DFT results

| Formula | Space group | Method | Result |
|---|---|---|---|
| WPd14Cu | P4/mmm, No. 123 | DFT-r2SCAN | number of 5d electrons per tungsten atom in filled states 4.5; W 5d-band center vs. EF (occupied states) -3.65 eV; number of 4d electrons per palladium atom in filled states 9.3; Pd 4d-band center vs. EF (occupied states) -2.74 eV; number of 3d electrons per copper atom in filled states 9.7; Cu 3d-band center vs. EF (occupied states) -2.10 eV |
| CaAu3Ga | Pa-3, No. 205 | DFT-r2SCAN | number of 5d electrons per gold atom in filled states 9.7; Au 5d-band center vs. EF (occupied states) -4.80 eV; number of 4s electrons per gallium atom in filled states 1.4; Ga 4s-band center vs. EF (occupied states) -6.75 eV; number of 4p electrons per gallium atom in filled states 2.6; Ga 4p-band center vs. EF (occupied states) -3.66 eV |
| Fr5USe5 | C2/m | r²SCAN+rVV10 | number of 6d electrons per uranium atom in filled states 2.6; number of 5f electrons per uranium atom in filled states 2.8; uranium 5f band centre (filled states only, valence band top at zero) -0.64 eV; number of 4p electrons per selenium atom in filled states 4.9; selenium 4p band centre (filled states only, valence band top at zero) -1.22 eV |
| TaRu2P | Cmcm | DFT-r2SCAN | number of 5d electrons per tantalum atom in filled states 3.9; Ta 5d-band center vs. EF (occupied states) -2.96 eV; number of 4d electrons per ruthenium atom in filled states 7.2; Ru 4d-band center vs. EF (occupied states) -3.13 eV; number of 3p electrons per phosphorus atom in filled states 3.4; P 3p-band center vs. EF (occupied states) -5.96 eV |
| NaTl-type LiCd | Fd-3m | DFT-r2SCAN | number of 4d electrons per cadmium atom in filled states 10; Cd 4d-band center vs. EF (occupied states) -9.05 eV |
| Pb5HfTi4O15 | Cm, No. 8 | DFT-r2SCAN | number of 6s electrons per lead atom in filled states 1.8; lead 6s band centre (filled states only, valence band top at zero) -5.62 eV; number of 6p electrons per lead atom in filled states 0.9; lead 6p band centre (filled states only, valence band top at zero) -3.52 eV; number of 5d electrons per hafnium atom in filled states 1.8; hafnium 5d band centre (filled states only, valence band top at zero) -3.81 eV |
| CrSn2 | Fddd | DFT-r2SCAN | number of 3d electrons per chromium atom in filled states 5.1; Cr 3d-band center vs. EF (occupied states) -2.15 eV; number of 5s electrons per tin atom in filled states 1.6; Sn 5s-band center vs. EF (occupied states) -7.14 eV; number of 5p electrons per tin atom in filled states 2.6; Sn 5p-band center vs. EF (occupied states) -3.32 eV |
| ZrIn5 | Cm, No. 8 | DFT-r2SCAN | number of 4d electrons per zirconium atom in filled states 3.2; Zr 4d-band center vs. EF (occupied states) -1.66 eV; number of 5s electrons per indium atom in filled states 1.2; In 5s-band center vs. EF (occupied states) -5.19 eV; number of 5p electrons per indium atom in filled states 1.9; In 5p-band center vs. EF (occupied states) -3.52 eV |
| YMgRhPd | F-43m, No. 216 | DFT-r2SCAN | number of 4d electrons per yttrium atom in filled states 2.2; Y 4d-band center vs. EF (occupied states) -2.80 eV; number of 4d electrons per rhodium atom in filled states 8.6; Rh 4d-band center vs. EF (occupied states) -2.26 eV; number of 4d electrons per palladium atom in filled states 9.4; Pd 4d-band center vs. EF (occupied states) -3.52 eV |
| ZrCrAl4 | Pmma | DFT-r2SCAN | number of 4d electrons per zirconium atom in filled states 3.1; Zr 4d-band center vs. EF (occupied states) -2.08 eV; number of 3d electrons per chromium atom in filled states 5.4; Cr 3d-band center vs. EF (occupied states) -1.89 eV; number of 3p electrons per aluminum atom in filled states 2.2; Al 3p-band center vs. EF (occupied states) -3.64 eV |
| Na2Al(CO3)(PO4) | P21/m, No. 11 | DFT-r2SCAN | number of 3p electrons per aluminum atom in filled states 0.7; aluminum 3p band centre (filled states only, valence band top at zero) -5.37 eV; number of 2p electrons per carbon atom in filled states 1.4; carbon 2p band centre (filled states only, valence band top at zero) -5.45 eV; number of 3p electrons per phosphorus atom in filled states 1.1; phosphorus 3p band centre (filled states only, valence band top at zero) -5.40 eV |
| C2H8Li2N10O3 | P-1, No. 2 | r²SCAN+rVV10 | number of 1s electrons per hydrogen atom in filled states 0.4; hydrogen 1s band centre (filled states only, valence band top at zero) -7.61 eV |